DFT results

Formula & Space group & Theory & Result \\
\hline
CsClO₂ & No. 63 & DFT-r2SCAN & calculated bandgap 2.85 eV \\
MgC₂O₄ & No. 14 & DFT-HSE06 & cell volume per atom 10.4 Å^3/atom \\
Ir2ZnB2 & I4/mmm & DFT-r2SCAN & ΔHf -0.35 eV atom⁻¹ \\
Rh₂GaSn₂ & No. 164 & DFT-r2SCAN & ΔHf -0.49 eV atom⁻¹ \\